Within r2SCAN, Tm3Os in Pnma is found to have an average Bader volume of Tm of 21.1 Å³ and an average Bader volume of Os of 36.6 Å³.
Within r2SCAN, Sr6TiIr2O12 in C2/m is found to have an E_f of -2.58 eV/atom.